DFT results

Fe$_5$GeRuSi$_2$Ti$_3$ [#8] by BEEF-vdW => cell volume V 290.4 Å³, number of formula units Z 2
CaInPd$_2$ [#225] by PBE => unit-cell volume 313.6 Å³, number of formula units Z 4, volume per atom 19.60 Å³
KSc3O5 [R32] by PBE => cell volume V (hexagonal axes) 734.9 Å³, number of formula units Z 6
Ta2Pt2SiGe [Pm] by r²SCAN => unit cell volume 94.73 Å³, number of formula units Z 1, volume per atom 15.79 Å³
cubic germanium telluride by r2SCAN+SOC => volume of the unit cell 213.2 Å³, number of formula units Z 4
Bi$_2$InPd$_4$Sb [#44] by r²SCAN => unit cell volume 342.5 Å³, number of formula units Z 2
SSe$_3$W$_2$ [#156] by GFN1-xTB (tight binding) => unit-cell volume (6 atoms) 109.9 Å³
Ge$_2$Sb$_2$SeTe$_4$ [#8] by PBEsol => unit-cell volume 524.8 Å³, number of formula units Z 2
Hg(IO3)2 [P21] by r²SCAN => volume of the unit cell (18 atoms) 290.3 Å³
Cu$_2$In$_4$Ni [#166] by PET-MAD-S 1.6 (machine-learned potential) => volume of the conventional unit cell (hexagonal axes, Z = 3) 403.0 Å³, volume per atom 19.19 Å³
LaO$_6$SbZr [#149] by r²SCAN => volume of the unit cell 130.8 Å³, number of atoms in the cell 9
C$_6$H$_8$N$_2$ [#14] by rVV10 => unit cell volume 275.0 Å³, number of atoms in the cell 32, volume per atom 8.595 Å³
CoNiSi$_3$V [#160] by r²SCAN => conventional cell volume (hexagonal axes) 466.0 Å³, number of atoms in the cell 36, volume per atom 12.94 Å³
Al$_3$FeLa [#221] by r²SCAN => conventional cell volume 94.92 Å³, number of atoms in the cell 5
AlHTe [#58] by r2SCAN+rVV10 => unit cell volume (Z = 4) 273.1 Å³
BaCuOS [#47] by MACE-MPA-0 (machine-learned potential) => cell volume 82.83 Å³, number of atoms in the cell 4
MoO$_7$SeZn$_2$ [#4] by PBE0 => volume of the conventional unit cell (Z = 2) 316.1 Å³, volume per atom 14.37 Å³
Al$_8$Li$_4$Y [#139] by PBE => cell volume V (Z = 2) 465.1 Å³, volume per atom 17.89 Å³
Ba$_2$O$_9$SrTi$_3$ [#38] by PBEsol => unit cell volume 371.8 Å³, number of formula units Z 2
Be$_4$Cu$_9$Mg$_8$ [#1] by PBEsol => unit cell volume 289.6 Å³, number of formula units Z 1
Ga$_7$GeNa$_2$ [#115] by r2SCAN+rVV10 => unit-cell volume (10 atoms) 196.9 Å³
NaNiO$_3$Sr [#64] by PBE+U => unit cell volume (48 atoms) 720.5 Å³
InSiTe$_4$TlZn [#23] by PBEsol => cell volume 457.2 Å³, number of atoms in the cell 16, volume per atom 28.58 Å³
Al$_3$CoIr$_2$ [#164] by PBEsol => unit-cell volume 76.72 Å³, number of formula units Z 1
AsGa$_3$NP [#44] by PBEsol => unit-cell volume 210.8 Å³, number of formula units Z 2
In$_3$Li [#221] by PBEsol+D3(BJ) => unit cell volume (Z = 1) 83.81 Å³
Ag$_2$CdSSe$_3$Ti [#38] by r²SCAN => unit cell volume 826.7 Å³, number of formula units Z 4
SrCa2N2 [P-3m1] by r2SCAN+rVV10 => cell volume V (5 atoms) 91.20 Å³
ZrO2 [Pca21] by PBE0 => volume of the conventional unit cell (12 atoms) 135.5 Å³
Ba$_2$LaO$_6$Ta [#148] by r2SCAN+D3(BJ)-ATM => volume of the conventional unit cell (hexagonal axes, Z = 3) 482.7 Å³, volume per atom 16.09 Å³
GaIr$_2$Mg [#225] by MS-B86bl => volume of the conventional unit cell (16 atoms) 225.4 Å³, volume per atom 14.08 Å³
AgMo$_6$Se$_8$ Chevrel phase by PET-OMat-S (machine-learned potential) => unit-cell volume (hexagonal axes) 951.9 Å³, number of atoms in the cell 45, volume per atom 21.15 Å³